PAsO$_4$ (space group No. 62), freestanding sheet, thickness 1 layer
functional: LDA
cleavage energy: 0.89 J m-2

Sb$_2$S$_3$ (space group No. 12), freestanding sheet, 2-layer-thick film
functional: MACE-MPA-0+D3(BJ) (machine-learned potential)
cleavage energy: 0.25 J m-2

W$_2$Se$_3$S (space group No. 8), freestanding sheet, 2-layer-thick film
functional: PBE+D3(BJ)
cleavage energy: 0.60 J m-2

BiVC$_2$ (space group No. 186), freestanding sheet, 2-layer-thick film
functional: PBE+D3(BJ)
cleavage energy: 0.61 J m-2

rhombohedral Bi$_2$Te$_3$, freestanding sheet, thickness 1 layer
functional: r²SCAN+D3(BJ)
cleavage energy: 0.32 J m-2

InS (space group No. 12), freestanding sheet, 5-layer-thick film
functional: r²SCAN+D4
cleavage energy: 0.43 J m-2

ZrSSe (space group No. 12), freestanding sheet, thickness 1 layer
functional: r²SCAN+D3(BJ)
cleavage energy: 0.33 J m-2

CuI-V, freestanding sheet, 3-layer-thick film
functional: r²SCAN+D3(BJ)
cleavage energy: 0.31 J m-2

W2MoS6 (space group Cm), sheet, 2 layers
functional: SevenNet-l3i5+D3(BJ) (machine-learned potential)
cleavage energy: 0.57 J m-2

TaWMo2S8 (space group Cm), sheet, 1 layer
functional: r²SCAN+D3(BJ)
cleavage energy: 0.48 J m-2

Sb2SeTe2 (space group R3m), sheet, 1 layer
functional: vdW-DF-C09
cleavage energy: 0.47 J m-2

HfZrSe$_3$Te (space group No. 6), freestanding sheet, thickness 1 layer
functional: PBE+D3(BJ)
cleavage energy: 0.44 J m-2

hexagonal GaS, freestanding sheet, 2-layer-thick film
functional: r²SCAN+D3(BJ)-ATM
cleavage energy: 0.22 J m-2

AsPS$_3$ (space group No. 14), freestanding sheet, thickness 1 layer
functional: PET-OMat-S+D3(BJ) (machine-learned potential)
cleavage energy: 0.31 J m-2

SnSSe (space group C2/m), sheet, 3 layers
functional: PET-OMat-S+D3(BJ) (machine-learned potential)
cleavage energy: 0.35 J m-2

4H-SnS$_2$, freestanding sheet, 4-layer-thick film
functional: PBE+D3(BJ)
cleavage energy: 0.33 J m-2

HfSeTe (space group No. 156), freestanding sheet, 5-layer-thick film
functional: PBE+D3(BJ)
cleavage energy: 0.48 J m-2

SnPtS$_2$Se$_2$ (space group No. 6), freestanding sheet, 3-layer-thick film
functional: PBE+D3(BJ)
cleavage energy: 0.49 J m-2

YCBr (space group No. 12), freestanding sheet, 2-layer-thick film
functional: vdW-DF-cx
cleavage energy: 0.24 J m-2

BiSbN$_2$F$_2$ (space group No. 15), freestanding sheet, 2-layer-thick film
functional: PET-MAD-S 1.6+D3(BJ) (machine-learned potential)
cleavage energy: 0.54 J m-2

SiC (space group No. 187), freestanding sheet, 4-layer-thick film
functional: LDA
cleavage energy: 0.43 J m-2

Y$_2$GeI$_2$ (space group No. 166), freestanding sheet, 2-layer-thick film
functional: PBE+D3(BJ)
cleavage energy: 0.26 J m-2

α-GeSe (space group Pnma), sheet, 2 layers
functional: rev-vdW-DF2
remark: doubtful
cleavage energy: 0.47 J m-2

1T-HfS$_2$ (space group No. 164), freestanding sheet, 5-layer-thick film
functional: PBE+D3(BJ)
cleavage energy: 0.42 J m-2

BiBr$_3$ (space group No. 12), freestanding sheet, thickness 1 layer
functional: PBE+D3(BJ)
cleavage energy: 0.18 J m-2

hexagonal graphite (C), freestanding sheet, 2-layer-thick film
functional: r²SCAN+rVV10
cleavage energy: 0.40 J m-2

1T-PtSe2 (space group P-3m1), sheet, 2 layers
functional: PBE+D3(BJ)
cleavage energy: 0.72 J m-2

alpha-MgCl$_2$, freestanding sheet, thickness 1 layer
functional: PBE+D3
cleavage energy: 0.18 J m-2

SnF$_4$ (space group No. 139), freestanding sheet, 3-layer-thick film
functional: PBE+D3(BJ)
cleavage energy: 0.31 J m-2

GeBi$_2$Se$_4$ (space group No. 160), freestanding sheet, 2-layer-thick film
functional: r²SCAN+rVV10
cleavage energy: 0.36 J m-2

Ge$_4$Se$_3$Te (space group No. 36), freestanding sheet, 2-layer-thick film
functional: rev-vdW-DF2
cleavage energy: 0.47 J m-2

3R-WS$_2$, freestanding sheet, 2-layer-thick film
functional: optB88-vdW
cleavage energy: 0.46 J m-2